Computed values

At the r2SCAN with HSE06 band edges level, interstitial Ag in baddeleyite-type HfO2 (remark: further charges may be stable) shows a zero phonon line (electron capture at charge +2) of 4.10 eV, a relaxation energy (electron capture at charge +2) of 1.33 eV, an emission peak if radiative (electron capture at charge +2) of 2.77 eV and an emission width at 300 K (electron capture at charge +2) of 0.72 eV.
At the r2SCAN with HSE06 band edges level, Hf on La's site in La2Zr2O7 (space group C2/m) shows a zero phonon line (hole capture at charge 0) of 5.09 eV, a relaxation energy (hole capture at charge 0) of 1.13 eV, a mean phonon energy (hole capture at charge 0) of 60 meV, a lower bound on the Huang Rhys factor (hole capture at charge 0) of 19.0, a classical barrier to nonradiative capture (hole capture at charge 0) of 3.47 eV and an emission peak if radiative (hole capture at charge 0) of 3.96 eV.
At the r2SCAN+rVV10 with HSE06 band edges level, the Al self-interstitial in defect chalcopyrite CdAl2Te4 (remark: further charges may be stable) shows a zero phonon line (hole capture at charge +2) of 1.40 eV, a relaxation energy (hole capture at charge +2) of 0.50 eV, a mean phonon energy (hole capture at charge +2) of 20 meV, a lower bound on the Huang Rhys factor (hole capture at charge +2) of 25.0, a classical barrier to nonradiative capture (hole capture at charge +2) of 0.41 eV and an emission peak if radiative (hole capture at charge +2) of 0.90 eV.
At the r2SCAN+rVV10 with HSE06 band edges level, Ge on the S site in tungstenite (WS2) (space group P6_3/mmc, hexagonal) shows a zero phonon line (hole capture at charge -2) of 1.03 eV, a relaxation energy (hole capture at charge -2) of 0.11 eV, a mean phonon energy (hole capture at charge -2) of 22 meV, a lower bound on the Huang Rhys factor (hole capture at charge -2) of 5.1, a classical barrier to nonradiative capture (hole capture at charge -2) of 1.83 eV and an emission peak if radiative (hole capture at charge -2) of 0.92 eV.
According to r2SCAN with HSE06 band edges, N on the O site in MgZn2(AsO4)2 (space group P2_1/c, monoclinic) (site 4e at 0.21 0.57 0.14) (remark: further charges may be stable) has a zero phonon line (hole capture at charge -1) of 2.80 eV, a relaxation energy (hole capture at charge -1) of 1.04 eV, a mean phonon energy (hole capture at charge -1) of 60 meV, a lower bound on the Huang Rhys factor (hole capture at charge -1) of 17.3, a classical barrier to nonradiative capture (hole capture at charge -1) of 0.75 eV and an emission peak if radiative (hole capture at charge -1) of 1.76 eV.
At the r2SCAN with HSE06 band edges level, Cl on the O site in m-LaVO4 (site 4e at 0.34 0.61 0.02) (remark: further charges may be stable) shows a zero phonon line (hole capture at charge 0) of 3.38 eV, a relaxation energy (hole capture at charge 0) of 0.96 eV, a mean phonon energy (hole capture at charge 0) of 73 meV, a lower bound on the Huang Rhys factor (hole capture at charge 0) of 13.1, a classical barrier to nonradiative capture (hole capture at charge 0) of 1.52 eV and an emission peak if radiative (hole capture at charge 0) of 2.42 eV.
At the r2SCAN+rVV10 with HSE06 band edges level, a S-on-Sn antisite defect in berndtite (SnS2) (space group P-3m1, trigonal) (remark: further charges may be stable) shows a zero phonon line (electron capture at charge +1) of 2.02 eV, a relaxation energy (electron capture at charge +1) of 0.27 eV, a mean phonon energy (electron capture at charge +1) of 33 meV, a lower bound on the Huang Rhys factor (electron capture at charge +1) of 8.3, a classical barrier to nonradiative capture (electron capture at charge +1) of 2.82 eV and an emission peak if radiative (electron capture at charge +1) of 1.75 eV.
At the r2SCAN+rVV10 with HSE06 band edges level, the Mo self-interstitial in Cu2MoSe4 (space group P-42m, tetragonal) shows a zero phonon line (hole capture at charge 0) of 0.82 eV, a relaxation energy (hole capture at charge 0) of 0.10 eV, a mean phonon energy (hole capture at charge 0) of 22 meV, a lower bound on the Huang Rhys factor (hole capture at charge 0) of 4.6, a classical barrier to nonradiative capture (hole capture at charge 0) of 1.31 eV and an emission peak if radiative (hole capture at charge 0) of 0.72 eV.
At the r2SCAN with HSE06 band edges level, the Zr self-interstitial in ZrOS (space group P2_13, cubic) shows a zero phonon line (electron capture at charge +3) of 1.80 eV, a relaxation energy (electron capture at charge +3) of 0.27 eV, a mean phonon energy (electron capture at charge +3) of 47 meV, a lower bound on the Huang Rhys factor (electron capture at charge +3) of 5.8, a classical barrier to nonradiative capture (electron capture at charge +3) of 2.17 eV and an emission peak if radiative (electron capture at charge +3) of 1.53 eV.
At the r2SCAN with HSE06 band edges level, Mn on the Ni site in Ta2Ni3S8 (space group Pbam, orthorhombic) (site 4g at 0.15 0.27 0) shows a zero phonon line (hole capture at charge 0) of 0.56 eV.
According to DD-RSH-CAM, an In-on-Sr antisite defect in SrIn2O4 (space group Pnma, orthorhombic) (remark: further charges may be stable) has a zero phonon line (hole capture at charge 0) of 3.79 eV, a relaxation energy (hole capture at charge 0) of 0.99 eV, a mean phonon energy (hole capture at charge 0) of 55 meV, a lower bound on the Huang Rhys factor (hole capture at charge 0) of 17.9, a classical barrier to nonradiative capture (hole capture at charge 0) of 1.97 eV and an emission peak if radiative (hole capture at charge 0) of 2.80 eV.
According to r2SCAN+rVV10 with HSE06 band edges, a vacant In site in AgInSeS (space group Cc, monoclinic) (remark: further charges may be stable) has a zero phonon line (electron capture at charge 0) of 0.62 eV, a relaxation energy (electron capture at charge 0) of 0.13 eV, an emission peak if radiative (electron capture at charge 0) of 0.49 eV and an emission width at 300 K (electron capture at charge 0) of 0.20 eV.